Computed values

formula  space group  system  theory  remark  result  lab value
CdGaNO  Pca2_1, #29  -  HSE06  -  lattice constant a 5.809 Å; lattice constant b 6.905 Å; lattice constant c 5.357 Å; density 6.559 g/cm³; mean distance to the nearest neighbour 1.988 Å; shortest distance between two atoms 1.921 Å  -
purple plague (AuAl2)  Fm-3m, #225  +2.4% biaxial strain in the (001) plane, other dimensions held  GGA-PBEsol  -  lowest optical phonon at the zone centre (negative if imaginary) 204.0 cm⁻¹  -
Ti2RuS4  C2/m, #12  -  r²SCAN  -  colour CIELAB (L*) 70; colour CIELAB (a*) 2; colour CIELAB (b*) 5; colour CIELAB (C*) 5  -
Ca2Al3Si3O13  P2_1/m, #11  -  r²SCAN shifted to the HSE06 gap  -  calculated onset above band gap 0.13 eV; onset of direct absorption at 10 per μm 2.42 eV; direct absorption at 589 nm 4.1 per μm; efficiency of an ideal solar cell 0.5 μm thick by direct absorption 22.5 %  -
LaCu2GaGe  I4mm, #107  -  HSE06  -  lowest optical phonon at the zone centre (negative if imaginary) 67.23 cm⁻¹  -
PtNi2Al3  P4/mmm, #123  -  PBEsol+DMFT  -  calculated band gap 0.0 eV  -
Pt3As2  Ibam, #72  -  r²SCAN  -  colour CIELAB (L*) 77; colour CIELAB (a*) 3; colour CIELAB (b*) 2; colour CIELAB (C*) 4  -
KLiPO3F·H2O  P21/c  holes  HSE06 + SOC  The holes are so heavy that they may hop rather than move in bands, which the calculation assumes  highest power factor over relaxation time (300 K) 2.0 ×10¹⁰ W/(m K² s); highest power factor over relaxation time (600 K) 1.5 ×10¹⁰ W/(m K² s); highest power factor over relaxation time (900 K) 1.3 ×10¹⁰ W/(m K² s)  -
SrHgPb  Cmc2_1, #36  La_Sr defect, 1 in 8  HSE06  -  density of states within about 0.4 eV of the Fermi level 0.287 states/eV per atom  -
barium tungstate-II  -  F_O defect, site 4e at 0.14 0.75 0.71, in the growth that favours it most  r²SCAN with HSE06 band edges  further charges may be stable  formation energy with Fermi level at valence band top (charge +1) -2.88 eV; formation energy with Fermi level at valence band top (charge 0) 0.94 eV  -
Mg6S4TeSe  P1, #1  -  HSE06  -  electron effective mass 0.24 electron masses  -
chalcopyrite BeGeP2  -  V_Be defect  r²SCAN with HSE06 band edges  further charges may be stable  unpaired electrons (charge +2) 0.00; unpaired electrons (charge +1) 1; unpaired electrons (charge -1) 1; unpaired electrons (charge -2) 0.00  -
3R-YCuO2  -  H_i defect  DD-RSH-CAM  -  transition level above valence band (+1/0) 2.41 eV; transition level below conduction band (+1/0) 2.58 eV; transition level above valence band (0/-1) 2.98 eV; transition level below conduction band (0/-1) 2.01 eV  -
Ca2Zr7O16  R-3, #148  -  r²SCAN  -  mean phonon frequency (Ca) 187 cm-1; mean phonon frequency (Zr) 228 cm-1; mean phonon frequency (O) 433 cm-1  -
Sr2MnFeO6  Fm-3m, #225  -  r²SCAN+U  -  electrons per atom (filled shells, Mn 3d) 4.8; band centre from the Fermi level (filled shells, Mn 3d) -3.78 eV; electrons per atom (filled shells, Fe 3d) 5.6; band centre from the Fermi level (filled shells, Fe 3d) -5.72 eV; electrons per atom (filled shells, O 2p) 5.1; band centre from the Fermi level (filled shells, O 2p) -2.35 eV  -
Al40O60 glass  -  Sc_Al defect  HSE06  this method missed its lab check; a learned potential made the glass  standard deviation over sites of the vertical level above valence band (charge -1 to 0) 0.14 eV  -
Ca2Au3ZnGa4  P-4m2, #115  -  r²SCAN  -  formation energy -0.6 eV per atom  -
Y6Mg23S  Fm-3m, #225  -  r²SCAN  -  reflectance (450 nm) 71 %; reflectance (550 nm) 67 %; reflectance (633 nm) 67 %; reflectance (650 nm) 68 %  -
Ti4Pt4In2BiSb  I-4, #82  -  HSE06  -  formation energy -0.9 eV per atom  -
Mn2VBr6  C2/m, #12  -  HSE06  -  sizes of the largest moments within atomic spheres (Mn) 4.55 μB; sizes of the largest moments within atomic spheres (V) 2.59 μB  -
NaAlSi2O6 jadeite  -  -  r²SCAN  -  energy above hull 0.0 meV/atom; cohesive energy 6.11 eV/atom; density 3.34 g/cm³  density 3.4 g/cm³ (jadeite, specific gravity of mineral)
AuCoS2  C2/c, #15  -  GGA-PBEsol  -  lattice constant a 13.82 Å; lattice constant b 3.320 Å; lattice constant c 5.804 Å; density 8.302 g/cm³; mean distance to the nearest neighbour 2.230 Å; β of the conventional cell 105.9 °  -
potassium nickel(IV) periodate  P312, #149  -  r²SCAN  -  mean longitudinal polar phonon 46 meV  -
Sr2MnAlO6  Fm-3m, #225  -  r²SCAN+U  -  elastic constant (C11) 312 GPa; elastic constant (C12) 114 GPa; elastic constant (C44) 120 GPa  -
V3WFe2  Cmmm  -  r²SCAN  -  plasma frequency 4.14 eV; rms Fermi velocity 3.45 ×10⁵ m/s; resistivity times mean free path 11.4 ×10⁻¹⁶ Ω m²; lowest plasma frequency 4.05 eV; highest plasma frequency 4.27 eV; resistivity times mean free path along best axis 10.5 ×10⁻¹⁶ Ω m²  -
Ca2Ga2Sn  Cmmm, #65  -  r²SCAN  -  formation energy -0.6 eV per atom  -
CsPbF3  P4mm  -  HSE06 with spin-orbit coupling  -  share of Rashba's pattern in the valence edge's spins in HSE06 100 %  -
Ta4SnC2As  P-6m2, #187  neutral Ta_i defect, 32-atom cell  GGA-PBEsol  -  density of states within about 0.4 eV of the Fermi level 0.356 states/eV per atom  -
P42/mnm MgF2(110) on Fm-3m Al(100)  -  -  r²SCAN+rVV10  this method missed its lab check  static permittivity of the film along the normal 5.39  -
Sc2TeSe2  Immm, #71  -  r²SCAN+rVV10 shifted to the HSE06 gap  -  refractive index at long wavelengths 2.99; electronic permittivity 8.95; refractive index at 589 nm 3.92; birefringence at long wavelengths 0.283; birefringence at 589 nm 0.755; onset of direct absorption at 1 per μm 2.07 eV  -
Rb2AuSb  Cmcm, #63  -  r²SCAN+rVV10  -  bulk modulus 19 GPa  -
Sc5Sn3 on 6H-SiC(0001)  -  -  r²SCAN  -  interface energy 1.60 J/m²  -